DFT results

GdZnIn (space group P63/mmc, #194) by r2SCAN -> ΔH_f -0.5 eV/atom
GaAlTe5 (space group I-4, #82) by HSE06 -> calculated band-gap energy 1.8 eV
amorphous Al2O3-SiO2-HfO2-ZrO2 (27.9 mol% HfO2, 21.2 mol% Al2O3 and 18.2 mol% ZrO2, balance SiO2) by r2SCAN (remark: a learned potential made the glass) -> ε_s 11.506
LaNi5Cu7 (space group Imm2, #44) by r2SCAN -> interband contribution to ε_2 at 3 eV 14, interband contribution to ε_2 at 5 eV 6.6
ZnVO3F (space group P21/m, #11) by r2SCAN -> avg. Bader vol. (Zn) 8.9 Å³, avg. Bader vol. (V) 6.5 Å³, avg. Bader vol. (O) 12.5 Å³, avg. Bader vol. (F) 12.2 Å³
RbBiSe2 (space group R-3m, #166) by r²SCAN+rVV10 -> shear modulus 22 GPa, modulus of elasticity in tension 54 GPa
BiAlCrO6 (space group P42nm) by r²SCAN + SOC -> Cr orbital moment for magnetization along the c axis -0.024 Bohr magnetons
RbNaTiO3 (space group C2/c, #15), conduction electrons by HSE06 + SOC -> (S²σ/τ)_max at T = 300 K 7.1 ×10¹⁰ W/(m K² s), (S²σ/τ)_max at T = 600 K 16 ×10¹⁰ W/(m K² s), (S²σ/τ)_max at T = 900 K 21 ×10¹⁰ W/(m K² s)